SrS3 (space group P-421m), Br on S's site, site 4e at 0.18 0.68 0.47 / r2SCAN with HSE06 band edges / E$_{ZPL}$ (hole capture, initial charge -1) 1.40 eV / relaxation energy for hole capture in charge state -1 0.58 eV / avg. phonon energy (h⁺ capture at q = -1) 24 meV / lower limit of the Huang-Rhys parameter for hole capture at q = -1 24.3 / classical barrier height E$_{b}$ for nonradiative h⁺ capture at q = -1 0.30 eV / emission peak energy for radiative hole capture in charge state -1 0.83 eV
NaErO$_{2}$ (space group C2/c), Er vacancy defect, 4e Wyckoff site, (x, y, z) = (0, 0.31, 0.25) / r2SCAN with HSE06 band edges (remark: further charges may be stable) / ZPL energy for electron capture by the -2 charge state 3.66 eV / reorganisation energy λ for electron capture by a centre of charge -2 1.29 eV / mean energy of the phonons coupled to electron capture by a center of charge -2 43 meV / Huang–Rhys factor S (lower bound, electron capture, q = -2) 30.2 / classical electron capture barrier ΔE$_{b}$ (initial charge -2) 1.10 eV / PL band maximum ħω_max for radiative capture of a CBM electron in charge state -2 2.37 eV
NaSn2(PO4)3 (space group R-3c), N on O's site, site 36f at 0.02 0.21 0.19 / r2SCAN with HSE06 band edges / E$_{ZPL}$ (hole capture, initial charge -1) 2.71 eV / relaxation energy for hole capture in charge state -1 1.37 eV / avg. phonon energy (h⁺ capture at q = -1) 74 meV / classical barrier height E$_{b}$ for nonradiative h⁺ capture at q = -1 0.33 eV / emission peak energy for radiative hole capture in charge state -1 1.34 eV / spectral width of the emission at room temperature (h⁺ capture, initial q = -1) 0.79 eV
GeSe$_{2}$ (space group Fdd2), Ge vacancy defect, Wyckoff site 8a, x = 0, y = 0, z = 0 / r2SCAN+rVV10 with HSE06 band edges (remark: further charges may be stable; From another starting structure this defect rearranged the whole cell, so a lower form exists, its energies are upper limits, and its levels may be wrong) / E$_{ZPL}$ (hole capture, initial charge -2) 1.83 eV / relaxation energy for hole capture in charge state -2 0.29 eV / emission peak energy for radiative hole capture in charge state -2 1.55 eV / spectral width of the emission at room temperature (h⁺ capture, initial q = -2) 0.29 eV
C10H12CdN4O4 (space group P-1), S on O's site, site 2i at 0.13 0.29 0.89 / r2SCAN+rVV10 with HSE06 band edges (remark: further charges may be stable) / ZPL energy for electron capture by the +1 charge state 3.83 eV / reorganisation energy λ for electron capture by a centre of charge +1 0.77 eV / mean energy of the phonons coupled to electron capture by a center of charge +1 82 meV / classical electron capture barrier ΔE$_{b}$ (initial charge +1) 3.02 eV / PL band maximum ħω_max for radiative capture of a CBM electron in charge state +1 3.06 eV / photoluminescence linewidth at room temperature for recombination of a conduction-band electron with the defect in charge state +1 0.62 eV
Sb$_{2}$S$_{3}$ (space group C2/m), F on the S site, 4i Wyckoff site with reduced coordinates (0.43, 0, 0.15) / r2SCAN+rVV10 with HSE06 band edges (remark: further charges may be stable) / E$_{ZPL}$ (hole capture, initial charge -1) 1.31 eV / relaxation energy for hole capture in charge state -1 0.73 eV / avg. phonon energy (h⁺ capture at q = -1) 14 meV / lower limit of the Huang-Rhys parameter for hole capture at q = -1 50.8 / classical barrier height E$_{b}$ for nonradiative h⁺ capture at q = -1 0.12 eV / emission peak energy for radiative hole capture in charge state -1 0.58 eV
SrZnPF (space group P4/nmm), Zn-on-Sr antisite / r2SCAN with HSE06 band edges / E$_{ZPL}$ (hole capture, initial charge -1) 1.06 eV / relaxation energy for hole capture in charge state -1 0.39 eV / avg. phonon energy (h⁺ capture at q = -1) 26 meV / lower limit of the Huang-Rhys parameter for hole capture at q = -1 15.3 / classical barrier height E$_{b}$ for nonradiative h⁺ capture at q = -1 0.29 eV / emission peak energy for radiative hole capture in charge state -1 0.67 eV
Te$_{2}$O$_{3}$F$_{2}$ (space group P$\bar{1}$), N on the O site, 2i Wyckoff site with reduced coordinates (0.39, 0.15, 0.07) / r2SCAN+rVV10 with HSE06 band edges (remark: further charges may be stable) / ZPL energy for electron capture by the 0 charge state 3.18 eV / reorganisation energy λ for electron capture by a centre of charge 0 1.23 eV / mean energy of the phonons coupled to electron capture by a center of charge 0 47 meV / Huang–Rhys factor S (lower bound, electron capture, q = 0) 26.3 / classical electron capture barrier ΔE$_{b}$ (initial charge 0) 0.77 eV / PL band maximum ħω_max for radiative capture of a CBM electron in charge state 0 1.95 eV
RbCu$_{2}$VS$_{4}$ (space group Ama2), F on the S site, Wyckoff position 4b at (0.25, 0.3, 0.51) / r2SCAN with HSE06 band edges (remark: further charges may be stable) / ZPL energy for electron capture by the +1 charge state 1.18 eV / reorganisation energy λ for electron capture by a centre of charge +1 0.27 eV / mean energy of the phonons coupled to electron capture by a center of charge +1 42 meV / Huang–Rhys factor S (lower bound, electron capture, q = +1) 6.4 / classical electron capture barrier ΔE$_{b}$ (initial charge +1) 0.75 eV / PL band maximum ħω_max for radiative capture of a CBM electron in charge state +1 0.90 eV
Li2In2SiSe6 (space group Cc), In on Li's site, site 4a at 0.21 0.3 0.67 / r2SCAN+rVV10 with HSE06 band edges (remark: further charges may be stable) / E$_{ZPL}$ (hole capture, initial charge +1) 1.49 eV / relaxation energy for hole capture in charge state +1 0.51 eV / avg. phonon energy (h⁺ capture at q = +1) 19 meV / lower limit of the Huang-Rhys parameter for hole capture at q = +1 26.1 / classical barrier height E$_{b}$ for nonradiative h⁺ capture at q = +1 0.48 eV / emission peak energy for radiative hole capture in charge state +1 0.98 eV
Ca$_{8}$AsP$_{3}$I$_{4}$ (space group R$\bar{3}$m), C on the As site / r2SCAN+rVV10 with HSE06 band edges / ZPL energy for electron capture by the 0 charge state 1.15 eV / reorganisation energy λ for electron capture by a centre of charge 0 0.43 eV / mean energy of the phonons coupled to electron capture by a center of charge 0 29 meV / Huang–Rhys factor S (lower bound, electron capture, q = 0) 14.8 / classical electron capture barrier ΔE$_{b}$ (initial charge 0) 0.31 eV / PL band maximum ħω_max for radiative capture of a CBM electron in charge state 0 0.72 eV
monoclinic HfO$_{2}$, interstitial Ta atom / DD-RSH-CAM / E$_{ZPL}$ (hole capture, initial charge +3) 3.68 eV / relaxation energy for hole capture in charge state +3 1.14 eV / emission peak energy for radiative hole capture in charge state +3 2.54 eV / spectral width of the emission at room temperature (h⁺ capture, initial q = +3) 0.68 eV
Ge$_{4}$Se$_{9}$ (space group Pca2$_{1}$), Sb on the Se site, Wyckoff site 4a, x = 0.15, y = 0.34, z = 0.48 / r2SCAN+rVV10 with HSE06 band edges / E$_{ZPL}$ (hole capture, initial charge -1) 1.61 eV / relaxation energy for hole capture in charge state -1 0.27 eV / avg. phonon energy (h⁺ capture at q = -1) 20 meV / classical barrier height E$_{b}$ for nonradiative h⁺ capture at q = -1 1.64 eV / emission peak energy for radiative hole capture in charge state -1 1.34 eV / spectral width of the emission at room temperature (h⁺ capture, initial q = -1) 0.29 eV
YAG (Y$_{3}$Al$_{5}$O$_{12}$), Ru on the Y site / DD-RSH-CAM / E$_{ZPL}$ (hole capture, initial charge -1) 4.59 eV / relaxation energy for hole capture in charge state -1 1.51 eV / avg. phonon energy (h⁺ capture at q = -1) 57 meV / lower limit of the Huang-Rhys parameter for hole capture at q = -1 26.5
Ga$_{4}$TiO$_{8}$ (space group C2/m), O self-interstitial / r2SCAN with HSE06 band edges / ZPL energy for electron capture by the -1 charge state 2.34 eV / reorganisation energy λ for electron capture by a centre of charge -1 1.43 eV / mean energy of the phonons coupled to electron capture by a center of charge -1 70 meV / Huang–Rhys factor S (lower bound, electron capture, q = -1) 20.5 / classical electron capture barrier ΔE$_{b}$ (initial charge -1) 0.14 eV / PL band maximum ħω_max for radiative capture of a CBM electron in charge state -1 0.91 eV
MgGe$_{2}$O$_{5}$ (space group P$\bar{1}$), O self-interstitial / r2SCAN with HSE06 band edges / E$_{ZPL}$ (hole capture, initial charge -1) 2.76 eV / relaxation energy for hole capture in charge state -1 1.89 eV / emission peak energy for radiative hole capture in charge state -1 0.87 eV / spectral width of the emission at room temperature (h⁺ capture, initial q = -1) 0.80 eV